{"compound": "Bi1 O1 Sr3", "space_group": "Pm-3m", "method": "PET-OMAD-S (machine-learned potential)", "unit cell volume [Å³]": 134.7, "number of atoms in the cell": 5}